We ran r²SCAN+U on Tl3Mn2SnF9 in No. 164 and found that its antiferromagnetic ordering temperature is 27 K, its mean-field estimate of the ordering temperature is 45 K, its paramagnetic Curie–Weiss temperature is -45 K, its magnon bandwidth is 4.6 meV and its speed of the fastest magnons is 1.8 km s⁻¹. We ran r2SCAN on CsMgCoH6 in P312 and found that its modulus of rigidity (G) is 14.8 GPa, its Young's modulus is 38.4 GPa, its ν is 0.30, its ρ_calc is 3.10 g/cm³, its incompressibility K is 31.4 GPa and its elastic anisotropy (universal index) is 1.8. We ran r²SCAN+rVV10 shifted to the HSE06 gap on Cs2Li4BiAs in No. 25 and found that its refractive index in the long-wavelength limit is 2.53, its electronic dielectric constant is 6.41, its refractive index n (λ = 589 nm) is 3.10, its Δn(λ → ∞) is 0.044, its birefringence at 589 nm is 0.351 and its direct-transition absorption onset at α = 1 × 10⁴ cm⁻¹ is 1.76 eV. When BeAs2 in P21/c is calculated with HSE06 + SOC, the intrinsic S at 900 K is 24 μV K⁻¹. When BaB2HfO6 in No. 148 is calculated with HSE06+BSE, the binding energy of the lowest zero-momentum exciton is 1.023 eV and the refractive index at 589 nm including excitonic effects is 1.879. When Mo12AlGe3 in Pmmm is calculated with r2SCAN, the electric field gradient (EFG) Vzz at aluminum nuclei is -0.02 ×10²¹ V/m². We ran r²SCAN + SOC on K5CuSb2 in No. 166 (remark: The undoped crystal's own electrons and holes change the coefficient by 10 μV/K or more up to 10¹⁸ per cm³ at 900 K, and the second set's often at heavier doping and lower temperature too. Those values hang on the gap, and on giving electrons and holes the same relaxation time. r2SCAN usually makes a gap too narrow. HSE06 gives these bands a gap of 1.34 eV) and found that its intrinsic σ/τ along the a axis at 900 K is 0.0034 ×10¹⁸ per Ω m s and its intrinsic electrical conductivity in the c direction divided by the relaxation time at 900 K is 0.0038 ×10¹⁸ per Ω m s. When holes in CdInPS in No. 160 is calculated with HSE06 + SOC, the thermoelectric power at 600 K and a carrier density of 1e+18 cm⁻³ is 586 μV K⁻¹, the thermoelectric power at 600 K and a carrier density of 1e+19 cm⁻³ is 390 μV K⁻¹, the thermoelectric power at 600 K and a carrier density of 1e+20 cm⁻³ is 212 μV K⁻¹ and the thermoelectric power at 600 K and a carrier density of 1e+21 cm⁻³ is 79 μV K⁻¹. We ran r²SCAN+rVV10 on TiOS in No. 87 and found that its formation energy from the elements is -2.38 eV/atom. When InSb(110) (F-43m)/SnO2(100) (P4_2/mnm) is calculated with r²SCAN+rVV10, the work of separation (WoS) is 0.898 J/m^2, the d_min (film–substrate) is 2.17 Å and the dipole potential step across the interface is -1.45 eV. We ran r2SCAN on HoSe2 in P4/nmm and found that its C11 is 140 GPa, its C12 is 73.6 GPa, its C13 is 43.8 GPa, its C33 is 162 GPa, its C44 is 40.4 GPa and its C66 is 30.9 GPa. When CaNiOS in No. 36 is calculated with mTASK, the average DOS within approximately ±0.4 eV of the Fermi level is 0.710 states/eV per atom. When Hg2CdF8 in No. 2 is calculated with HSE06, the largest absolute integrated magnetization in any Hg atomic sphere is 0.35 μ_B and the largest absolute integrated magnetization in any F atomic sphere is 0.17 μ_B. We ran r²SCAN+rVV10 on K2Ti2Se5 in C2/c and found that its average volume per atom is 26.9 A^3/atom. When melt-quenched amorphous InGaSnOx (In:Ga:Sn = 77:17:6) is calculated with r²SCAN+rVV10 (remark: a learned potential made the glass; this method failed its lab check; its conductivities tend to be low), the diffuson thermal conductivity (Allen-Feldman) at room temperature is 0.813 W/m·K and the α(300 K) is 0.322 mm²/s. When the (010) γ-WO3 surface (a half layer of O termination above a half layer of O and W2O3, from the bulk band edges) is calculated with HSE06, the conduction band minimum below the vacuum level is 6.09 eV. Experimentally, WO3 (P21/c) has a surface electron affinity of 6.4 eV. We ran r²SCAN+rVV10 on Rb2KBiBr6 in No. 14 and found that its m* of holes at 4° from the c-axis is 5.5 m₀, its hole effective mass at 4° from the a* axis is 6.0 m₀ and its b-axis hole effective mass is 8.9 m₀. We ran r2SCAN on Na4BaHg3F12 in No. 204 and found that its hull distance is 19 meV per atom, its atomisation energy per atom is 3.43 eV/atom, its ρ_calc is 6.06 g/cm³ and its formation energy E_f calculated with spin–orbit coupling (SOC) is -2.510 eV/atom. When the 193Ir Mössbauer spectrum of Zr6TaIr5 in Cmmm is calculated with r2SCAN, the mean isomer shift δ with respect to metallic iridium is 1.52 mm/s. When PbO in No. 62 (calculated at 300 K) is calculated with r²SCAN+rVV10, the median group velocity of heat-carrying phonons along the direction of highest thermal conductivity is 1.9 km s⁻¹ and the κ-weighted median phonon lifetime for transport along the most conductive direction is 5.8 ps. We ran r²SCAN + SOC on ScNiRhAu in Pmmm and found that its μ_orb of Ni (spins ∥ b) is 0.032 μ_B, its μ_orb of Au (spins ∥ b) is 0.019 μ_B and its local orbital moment on Au for spin quantisation along the c axis is 0.019 μ_B. We ran r²SCAN+rVV10 on RaGdCuTe3 in No. 63 and found that its electric field gradient (EFG) Vzz at radium nuclei is 2.52 ×10²¹ V/m², its η of the EFG at Ra is 0.09, its electric field gradient (EFG) Vzz at gadolinium nuclei is -2.19 ×10²¹ V/m², its η of the EFG at Gd is 0.48, its unsigned quadrupole coupling constant (QCC) of Gd is 67.1 MHz and its highest pure quadrupole resonance frequency of gadolinium is 34.8 MHz. We ran r2SCAN on the (116) surface of TaCo2B2 in I4/mmm (no spin) and found that its surface energy σ is 3.29 J/m^2. We ran r²SCAN with HSE06 band edges on a film of largely disordered Ti3Cd on a-ZrO2, with 7 O/nm² at the interface (remark: a learned potential made the glass; doubtful) and found that its φBp is 4.332 eV. We ran r2SCAN on Ba2HgS3 in No. 62 and found that its average volume per atom is 28.5 A^3/atom. When MgSiAs2(101) (I-42d)/GaAs(110) (F-43m) is calculated with r²SCAN+rVV10, the work of separation (WoS) is 0.879 J/m^2, the d_min (film–substrate) is 2.36 Å and the dipole potential step across the interface is -0.0716 eV. We ran r2SCAN on WNi2Pt in No. 62 and found that its electronic density of states N(EF) with SO coupling is 0.57 per eV per atom and its atomisation energy per atom including spin-orbit effects is 5.66 eV/atom. When Ho2Pt in No. 62 is calculated with r2SCAN, the real permittivity ε′ at 633 nm is 2.7 and the ε″(633 nm) is 18. We ran r²SCAN+rVV10 on Y2MnSe4 in No. 227 and found that its average self-force constant of Y is 128 N/m, its average self-force constant of Mn is 84 N/m and its average self-force constant of Se is 99 N/m. We ran r²SCAN+rVV10 on C3H5N5 in No. 14 and found that its mean Bader charge on carbon atoms is 0.76 e, its mean Bader charge on hydrogen atoms is 0.17 e and its mean Bader charge on nitrogen atoms is -0.62 e. We ran r2SCAN on Cd7P10 in No. 43 and found that its hull distance is 21 meV per atom, its atomisation energy per atom is 2.60 eV/atom and its ρ_calc is 4.90 g/cm³. We ran r2SCAN on the B-B pair (B(C)–B(C)) in zinc-blende SiC (remark: at or just beyond a band edge in HSE06) and found that its transition level ε(+1/+4) measured from the VBM is -0.55 eV.